DFT results

CuMoO4-III(111) slab, terminated by 2 O over O, from the bulk band edges / r2SCAN / surface ionisation energy: 6.88 eV
tetragonal HfCuSn2 (space group P4/nmm, No. 129) / r2SCAN / shear modulus: 42.8 GPa / modulus of elasticity: 113 GPa / Poisson's ratio: 0.32 / mass per unit volume: 10.1 g cm⁻³ / bulk modulus B: 105 GPa / universal anisotropy index (5G_V/GR + KV/KR − 6): 0.24
hexagonal MoRhNi (space group P63/mmc, No. 194), on the lattice of TaRhNi / HSE06 (remark: doubtful) / frequency of the lowest Γ-point optical mode (negative values denote imaginary frequencies): -47.27 1/cm
trigonal Sr2MnZnO2SeS (space group P3m1, No. 156), 2 + 2 superlattice / PBEsol / ΔHf: -1.78 eV/atom